Simulation summary

## LiCu$_2$Si [Fm-3m, #225]
r2SCAN meta-GGA results
density: 5.81 g/cm³
cohesive energy: 3.72 eV/atom
states at Fermi level: 0.216 per eV per atom